Ti<sub>3</sub>Sb in Pm-3m
functional: PBEsol
volume of the conventional unit cell (4 atoms): 68.90 Å³

Lu<sub>2</sub>PdPt in Fm-3m
functional: r2SCAN
volume of the conventional unit cell: 316.5 Å³
number of formula units Z: 4

Ni<sub>2</sub>PbO<sub>4</sub> in Fd-3m
functional: HSE06
volume of the conventional unit cell (Z = 8): 653.1 Å³

Na<sub>3</sub>LiO<sub>4</sub> in Amm2
functional: HSE12s
volume of the conventional unit cell: 218.9 Å³
number of atoms in the cell: 16

GaAlTe2 in P63mc
functional: HSE06+D3
volume of the conventional unit cell (8 atoms): 231.1 Å³

UPuRuPd in F-43m
functional: r2SCAN
volume of the conventional unit cell (Z = 4): 277.6 Å³

CaP5 in P21/m
functional: PBEsol
volume of the conventional unit cell (Z = 2): 230.2 Å³

Na<sub>2</sub>AgTiF<sub>7</sub> in Cm
functional: PBEsol
volume of the conventional unit cell: 290.3 Å³
number of atoms in the cell: 22
volume per atom: 13.20 Å³

Ti5Ru3 in P4/mmm
functional: vdW-DF3-opt1
volume of the conventional unit cell: 117.3 Å³
number of atoms in the cell: 8

Ba<sub>2</sub>In<sub>2</sub>Se<sub>5</sub> in C2/c
functional: r²SCAN+rVV10
volume of the conventional unit cell: 2239 Å³
number of formula units Z: 8

Mg<sub>4</sub>ZnS<sub>2</sub>SeTe<sub>2</sub> in Cm
functional: PBEsol+D3(BJ)
volume of the conventional unit cell: 517.3 Å³
number of formula units Z: 2

LiZrSe<sub>2</sub> in P-3m1
functional: PBEsol
volume of the conventional unit cell (4 atoms): 77.46 Å³
volume per atom: 19.36 Å³

Ba<sub>2</sub>ZrPbO<sub>6</sub> in P4/mmm
functional: PBE
volume of the conventional unit cell (10 atoms): 157.7 Å³

CsInH<sub>4</sub> in Pnma
functional: r2SCAN
volume of the conventional unit cell: 514.1 Å³
number of atoms in the cell: 24

LaAu2Sn2 in P21/m
functional: r2SCAN
volume of the conventional unit cell: 245.1 Å³
number of atoms in the cell: 10
volume per atom: 24.51 Å³

MgY2Ag in P4mm
functional: PBEsol
volume of the conventional unit cell (4 atoms): 98.16 Å³